DFT results

At the Boltzmann equation in r²SCAN level, monoclinic Li2ZrF6 (C2/c) (temperature: 300) shows an average lattice thermal conductivity at 300 K (r2SCAN) of 2.21 W/mK, a r2SCAN BTE phonon thermal conductivity κph in the direction of poorest heat conduction at 300 K of 1.95 W/mK, a κL,max/κL,min at 300 K (r2SCAN, BTE) of 1.38, a mode-averaged phonon linewidth normalized by frequency at 300 K with the r2SCAN meta-GGA of 6.2 % and a coherence fraction κC/(κP + κC) at 300 K from r2SCAN BTE calculations of 35 %.
According to Boltzmann equation in r²SCAN, hexagonal CuRhO2 (P63/mmc) (temperature: 300) has an average lattice thermal conductivity at 300 K (r2SCAN) of 85.3 W/mK.
At the Boltzmann equation in r²SCAN level, cubic Ca3Bi2Ge3O12 (Ia-3d) (temperature: 300) shows an average lattice thermal conductivity at 300 K (r2SCAN) of 1.61 W/mK, a r2SCAN BTE phonon thermal conductivity κph in the direction of poorest heat conduction at 300 K of 1.61 W/mK, a κL,max/κL,min at 300 K (r2SCAN, BTE) of 1.00, an average phonon linewidth-to-frequency ratio at 300 K from the Boltzmann transport equation with r2SCAN of 4.6 % and a coherence fraction κC/(κP + κC) at 300 K from r2SCAN BTE calculations of 52 %.
At the Boltzmann equation in r²SCAN level, monoclinic Nd2VO4(PO4) (Pc) (temperature: 300) shows an average lattice thermal conductivity at 300 K (r2SCAN) of 2.3 W/mK, a r2SCAN BTE phonon thermal conductivity κph in the direction of poorest heat conduction at 300 K of 2.11 W/mK, a κL,max/κL,min at 300 K (r2SCAN, BTE) of 1.26, a mode-averaged phonon linewidth normalized by frequency at 300 K with the r2SCAN meta-GGA of 2.5 % and a coherence fraction κC/(κP + κC) at 300 K from r2SCAN BTE calculations of 16 %.